DFT results

Task: estimate the r²SCAN result for RuIrP (F-43m).
Answer: modulus of elasticity in shear 83 GPa and Young's modulus of elasticity 228 GPa

Q: What does r²SCAN give for Ba2NiSi (Pmmn)?
A: The V/N is 30 Å³ per atom.

Task: estimate the r2SCAN+rVV10 result for RbKCl (P4/nmm).
Answer: formation energy -1.5 eV atom⁻¹

Task: estimate the MACE-MPA-0 (machine-learned potential) result for CsPbBrCl2 (P4/mmm) (-2% biaxial strain in the (100) plane).
Answer: E_strained − E_unstrained 5.182 meV per atom and average in-plane stress (tensile positive) -1.086 GPa

Q: What does r²SCAN give for Mn2SeS (P-6m2) (transition: Néel)?
A: The energy of the disordered local moment (DLM) state above the ordered state is 90 meV per spin, the local magnetic moment size in the magnetically disordered state relative to the ordered state is 101 % and the P(spin-disordered) − P(spin-ordered) is 1.7 GPa.

Q: What does MACE-MPA-0 (machine-learned potential) give for ScAl2N3 (Cc)?
A: The bulk modulus is 156 GPa.

Q: What does GGA-PBEsol give for TiRu2Cu (P4/mmm)?
A: The electronic DOS in a window of about ±0.2 eV centered on the Fermi energy is 1.095 states/eV per atom, the Fermi velocity averaged over the Fermi surface is 2.846 10⁵ m/s, the G_VRH is 82.68 GPa, the Young's modulus E in the Hill approximation is 222.4 GPa, the C11 is 378.6 GPa and the C12 is 112.1 GPa.

Task: estimate the GGA-PBEsol result for TiWRuIr (P4mm).
Answer: lowest optical phonon frequency at Γ (imaginary shown as negative) 88.99 cm-1

Task: estimate the r2SCAN+D4 result for Ag3IBr2Cl2 (C2/m).
Answer: density ρ 5.52 g/cc and energy above the convex hull of competing phases 26 meV per atom

Task: estimate the r²SCAN result for Na6ZnS4 (P63mc).
Answer: net magnetic moment μ 0.0 μ_B/atom

Q: What does r²SCAN give for SmCo2Be2 (I4/mmm)?
A: The V/N is 14 Å³ per atom.

Q: What does G0W0 with the Bethe-Salpeter equation (from r2SCAN) give for LaH2Br (R-3m)?
A: The G0W0-BSE energy of the first direct exciton is 3.83 eV and the calculated electron–hole binding energy counted in the optical gap E_opt is 0.43 eV.

Q: What does r²SCAN give for Re2Rh2Ir (R3m)?
A: The density ρ is 18.08 g/cc, the cohesive energy per atom is 6.76 eV atom⁻¹ and the density of states at the Fermi energy is 0.79 per eV per atom.

Q: What does r²SCAN give for the (110) surface of CsCl-type LaZn (Pm-3m)?
A: The γ_surf is 0.8 J m⁻².

Q: What does r²SCAN give for Lu2O2Te (I4/mmm)?
A: The density ρ is 9.36 g/cc and the cohesive energy per atom is 6.48 eV atom⁻¹.

Q: What does GGA-PBE give for TiTa3 (Cmmm) (on the lattice of TiMo3)?
A: The electronic DOS in a window of about ±0.2 eV centered on the Fermi energy is 1.405 states/eV per atom and the Fermi velocity averaged over the Fermi surface is 3.955 10⁵ m/s.